Calculations on orthorhombic Au2Na4PSb (Amm2) with HSE12s yield a volume of the unit cell of 383.8 Å³ and a number of atoms in the cell of 16.

Calculations on Pt3PdBiSb7 (R3) with MACE-MPA-0 (machine-learned potential) yield a volume of the unit cell (hexagonal axes) of 861.8 Å³, a number of formula units Z of 3 and a volume per atom of 23.94 Å³.

With PBEsol, we obtain for tetragonal Ga2InAs2Sb (I-4m2) a volume of the unit cell (Z = 2) of 317.5 Å³.

Calculations on monoclinic Ti11Se4 (C2/m) with r2SCAN yield a volume of the unit cell of 1494 Å³ and a number of atoms in the cell of 90.